According to hybrid DFT (HSE06), a Zr dopant on a Sc site in InS₂Sc (R-3m) has a (+/0) donor level above the valence band of 0.83 eV and a (+/0) donor level below the conduction band of 0.00 eV. According to hybrid DFT (HSE06), interstitial O in zincospiroffite (O₈Te₃Zn₂) (remark: further charges may be stable) has a (0/2-) transition level above the valence band of 2.71 eV and a (0/2-) transition level below the conduction band of 2.04 eV.